## RbReO4 (#88), p-type carriers
r2SCAN with spin–orbit coupling results
remark: The holes are so heavy that they may hop rather than move in bands, which the calculation assumes
Seebeck coefficient at 600 K and a carrier concentration of 1e+18 cm⁻³: 880 μV/K
Seebeck coefficient at 600 K and a carrier concentration of 1e+19 cm⁻³: 681 μV/K
Seebeck coefficient at 600 K and a carrier concentration of 1e+20 cm⁻³: 483 μV/K
Seebeck coefficient at 600 K and a carrier concentration of 1e+21 cm⁻³: 285 μV/K

## Mg6SeS5 (C2/m), electrons
HSE06 with spin–orbit coupling results
Seebeck coefficient at 600 K and a carrier concentration of 1e+18 cm⁻³: -539 μV/K
Seebeck coefficient at 600 K and a carrier concentration of 1e+19 cm⁻³: -342 μV/K
Seebeck coefficient at 600 K and a carrier concentration of 1e+20 cm⁻³: -159 μV/K
Seebeck coefficient at 600 K and a carrier concentration of 1e+21 cm⁻³: -48 μV/K

## half-Heusler LaPdBi, free carriers (electrons)
HSE06 with spin–orbit coupling results
Seebeck coefficient at 600 K and a carrier concentration of 1e+18 cm⁻³: -1 μV/K
Seebeck coefficient at 600 K and a carrier concentration of 1e+19 cm⁻³: -204 μV/K
Seebeck coefficient at 600 K and a carrier concentration of 1e+20 cm⁻³: -260 μV/K
Seebeck coefficient at 600 K and a carrier concentration of 1e+21 cm⁻³: -87 μV/K

## ordered CdSe0.5S0.5 (#122), free carriers (electrons)
r2SCAN with spin–orbit coupling results
Seebeck coefficient at 600 K and a carrier concentration of 1e+18 cm⁻³: -324 μV/K
Seebeck coefficient at 600 K and a carrier concentration of 1e+19 cm⁻³: -147 μV/K
Seebeck coefficient at 600 K and a carrier concentration of 1e+20 cm⁻³: -46 μV/K

## alpha-RbN3, free carriers (electrons)
HSE06 with spin–orbit coupling results
Seebeck coefficient at 600 K and a carrier concentration of 1e+18 cm⁻³: -628 μV/K
Seebeck coefficient at 600 K and a carrier concentration of 1e+19 cm⁻³: -430 μV/K
Seebeck coefficient at 600 K and a carrier concentration of 1e+20 cm⁻³: -242 μV/K
Seebeck coefficient at 600 K and a carrier concentration of 1e+21 cm⁻³: -117 μV/K

## HfZrO4 (P4/nbm), holes
HSE06 with spin–orbit coupling results
Seebeck coefficient at 600 K and a carrier concentration of 1e+18 cm⁻³: 885 μV/K
Seebeck coefficient at 600 K and a carrier concentration of 1e+19 cm⁻³: 687 μV/K
Seebeck coefficient at 600 K and a carrier concentration of 1e+20 cm⁻³: 489 μV/K
Seebeck coefficient at 600 K and a carrier concentration of 1e+21 cm⁻³: 292 μV/K

## CaB2S4 (#66), free carriers (electrons)
r2SCAN with spin–orbit coupling results
Seebeck coefficient at 600 K and a carrier concentration of 1e+18 cm⁻³: -516 μV/K
Seebeck coefficient at 600 K and a carrier concentration of 1e+19 cm⁻³: -320 μV/K
Seebeck coefficient at 600 K and a carrier concentration of 1e+20 cm⁻³: -141 μV/K

## CuPt2S4 (#10), free carriers (electrons)
HSE06 with spin–orbit coupling results
Seebeck coefficient at 600 K and a carrier concentration of 1e+18 cm⁻³: -564 μV/K
Seebeck coefficient at 600 K and a carrier concentration of 1e+19 cm⁻³: -373 μV/K
Seebeck coefficient at 600 K and a carrier concentration of 1e+20 cm⁻³: -215 μV/K
Seebeck coefficient at 600 K and a carrier concentration of 1e+21 cm⁻³: -99 μV/K

## Ca2As (#139), free carriers (electrons)
HSE06 with spin–orbit coupling results
Seebeck coefficient at 600 K and a carrier concentration of 1e+18 cm⁻³: -201 μV/K
Seebeck coefficient at 600 K and a carrier concentration of 1e+19 cm⁻³: -302 μV/K
Seebeck coefficient at 600 K and a carrier concentration of 1e+20 cm⁻³: -203 μV/K
Seebeck coefficient at 600 K and a carrier concentration of 1e+21 cm⁻³: -58 μV/K

## BaCaMgBi2 (#36), free carriers (electrons)
HSE06 with spin–orbit coupling results
Seebeck coefficient at 600 K and a carrier concentration of 1e+19 cm⁻³: -188 μV/K
Seebeck coefficient at 600 K and a carrier concentration of 1e+20 cm⁻³: -104 μV/K

## AuSbTe (#15), free carriers (electrons)
HSE06 with spin–orbit coupling results
Seebeck coefficient at 600 K and a carrier concentration of 1e+18 cm⁻³: -135 μV/K
Seebeck coefficient at 600 K and a carrier concentration of 1e+19 cm⁻³: -332 μV/K
Seebeck coefficient at 600 K and a carrier concentration of 1e+20 cm⁻³: -194 μV/K
Seebeck coefficient at 600 K and a carrier concentration of 1e+21 cm⁻³: -58 μV/K

## AgPdAuF6 (P42nm), electrons
HSE06 with spin–orbit coupling results
Seebeck coefficient at 600 K and a carrier concentration of 1e+18 cm⁻³: -696 μV/K
Seebeck coefficient at 600 K and a carrier concentration of 1e+19 cm⁻³: -498 μV/K
Seebeck coefficient at 600 K and a carrier concentration of 1e+20 cm⁻³: -304 μV/K
Seebeck coefficient at 600 K and a carrier concentration of 1e+21 cm⁻³: -130 μV/K

## alpha-GeSe (#62), free carriers (electrons)
r2SCAN with spin–orbit coupling results
remark: The undoped crystal's own electrons and holes change the coefficient by 10 μV/K or more up to 10¹⁸ per cm³ at 900 K, and the second set's often at heavier doping and lower temperature too. Those values hang on the gap, and on giving electrons and holes the same relaxation time. r2SCAN usually makes a gap too narrow. HSE06 gives these bands a gap of 1.34 eV
Seebeck coefficient at 600 K and a carrier concentration of 1e+18 cm⁻³: -592 μV/K
Seebeck coefficient at 600 K and a carrier concentration of 1e+19 cm⁻³: -397 μV/K
Seebeck coefficient at 600 K and a carrier concentration of 1e+20 cm⁻³: -225 μV/K
Seebeck coefficient at 600 K and a carrier concentration of 1e+21 cm⁻³: -87 μV/K

## matlockite-type SrBrF (P4/nmm), holes
HSE06 with spin–orbit coupling results
Seebeck coefficient at 600 K and a carrier concentration of 1e+18 cm⁻³: 742 μV/K
Seebeck coefficient at 600 K and a carrier concentration of 1e+19 cm⁻³: 544 μV/K
Seebeck coefficient at 600 K and a carrier concentration of 1e+20 cm⁻³: 350 μV/K
Seebeck coefficient at 600 K and a carrier concentration of 1e+21 cm⁻³: 181 μV/K

## BaAu2(SO4)4 (#12), free carriers (electrons)
r2SCAN with spin–orbit coupling results
remark: The electrons are so heavy that they may hop rather than move in bands, which the calculation assumes
Seebeck coefficient at 600 K and a carrier concentration of 1e+18 cm⁻³: -793 μV/K
Seebeck coefficient at 600 K and a carrier concentration of 1e+19 cm⁻³: -594 μV/K
Seebeck coefficient at 600 K and a carrier concentration of 1e+20 cm⁻³: -396 μV/K
Seebeck coefficient at 600 K and a carrier concentration of 1e+21 cm⁻³: -196 μV/K

## Ca2HfO4 (#55), free carriers (electrons)
HSE06 with spin–orbit coupling results
Seebeck coefficient at 600 K and a carrier concentration of 1e+18 cm⁻³: -542 μV/K
Seebeck coefficient at 600 K and a carrier concentration of 1e+19 cm⁻³: -346 μV/K
Seebeck coefficient at 600 K and a carrier concentration of 1e+20 cm⁻³: -164 μV/K
Seebeck coefficient at 600 K and a carrier concentration of 1e+21 cm⁻³: -53 μV/K

## PbZrF6 (#67), free carriers (electrons)
r2SCAN with spin–orbit coupling results
Seebeck coefficient at 600 K and a carrier concentration of 1e+18 cm⁻³: -767 μV/K
Seebeck coefficient at 600 K and a carrier concentration of 1e+19 cm⁻³: -569 μV/K
Seebeck coefficient at 600 K and a carrier concentration of 1e+20 cm⁻³: -371 μV/K
Seebeck coefficient at 600 K and a carrier concentration of 1e+21 cm⁻³: -173 μV/K

## Li2CdSn (#216), p-type carriers
r2SCAN with spin–orbit coupling results
remark: The undoped crystal's own electrons and holes change the coefficient by 10 μV/K or more up to 10²⁰ per cm³ at 300 K, up to 10²⁰ at 600 K and up to 10²⁰ at 900 K, and the second set's often at heavier doping and lower temperature too. Those values hang on the overlap, and on giving electrons and holes the same relaxation time. r2SCAN can close a real gap. HSE06 gives these bands no gap
Seebeck coefficient at 600 K and a carrier concentration of 1e+18 cm⁻³: 34 μV/K
Seebeck coefficient at 600 K and a carrier concentration of 1e+19 cm⁻³: 37 μV/K
Seebeck coefficient at 600 K and a carrier concentration of 1e+20 cm⁻³: 64 μV/K
Seebeck coefficient at 600 K and a carrier concentration of 1e+21 cm⁻³: 37 μV/K

## olivine-type Ca2SiS4, free carriers (electrons)
r2SCAN with spin–orbit coupling results
Seebeck coefficient at 600 K and a carrier concentration of 1e+18 cm⁻³: -642 μV/K
Seebeck coefficient at 600 K and a carrier concentration of 1e+19 cm⁻³: -444 μV/K
Seebeck coefficient at 600 K and a carrier concentration of 1e+20 cm⁻³: -247 μV/K
Seebeck coefficient at 600 K and a carrier concentration of 1e+21 cm⁻³: -76 μV/K

## Ba2PtZrO6 (Fm-3m), electrons
HSE06 with spin–orbit coupling results
Seebeck coefficient at 600 K and a carrier concentration of 1e+18 cm⁻³: -689 μV/K
Seebeck coefficient at 600 K and a carrier concentration of 1e+19 cm⁻³: -491 μV/K
Seebeck coefficient at 600 K and a carrier concentration of 1e+20 cm⁻³: -293 μV/K
Seebeck coefficient at 600 K and a carrier concentration of 1e+21 cm⁻³: -102 μV/K

## TiGe2O6 (#15), free carriers (electrons)
HSE06 with spin–orbit coupling results
Seebeck coefficient at 600 K and a carrier concentration of 1e+18 cm⁻³: -743 μV/K
Seebeck coefficient at 600 K and a carrier concentration of 1e+19 cm⁻³: -545 μV/K
Seebeck coefficient at 600 K and a carrier concentration of 1e+20 cm⁻³: -349 μV/K
Seebeck coefficient at 600 K and a carrier concentration of 1e+21 cm⁻³: -167 μV/K

## 3R-ZrCl2, free carriers (electrons)
r2SCAN with spin–orbit coupling results
remark: The undoped crystal's own electrons and holes change the coefficient by 10 μV/K or more up to 10¹⁹ per cm³ at 900 K, and the second set's often at heavier doping and lower temperature too. Those values hang on the gap, and on giving electrons and holes the same relaxation time. r2SCAN usually makes a gap too narrow. HSE06 gives these bands a gap of 1.36 eV
Seebeck coefficient at 600 K and a carrier concentration of 1e+18 cm⁻³: -712 μV/K
Seebeck coefficient at 600 K and a carrier concentration of 1e+19 cm⁻³: -515 μV/K
Seebeck coefficient at 600 K and a carrier concentration of 1e+20 cm⁻³: -319 μV/K
Seebeck coefficient at 600 K and a carrier concentration of 1e+21 cm⁻³: -138 μV/K

## SrNb4O11 (#182), p-type carriers
r2SCAN with spin–orbit coupling results
Seebeck coefficient at 600 K and a carrier concentration of 1e+18 cm⁻³: 780 μV/K
Seebeck coefficient at 600 K and a carrier concentration of 1e+19 cm⁻³: 582 μV/K
Seebeck coefficient at 600 K and a carrier concentration of 1e+20 cm⁻³: 386 μV/K
Seebeck coefficient at 600 K and a carrier concentration of 1e+21 cm⁻³: 200 μV/K

## double perovskite NaBa2IO6, free carriers (electrons)
r2SCAN with spin–orbit coupling results
Seebeck coefficient at 600 K and a carrier concentration of 1e+18 cm⁻³: -500 μV/K
Seebeck coefficient at 600 K and a carrier concentration of 1e+19 cm⁻³: -305 μV/K
Seebeck coefficient at 600 K and a carrier concentration of 1e+20 cm⁻³: -130 μV/K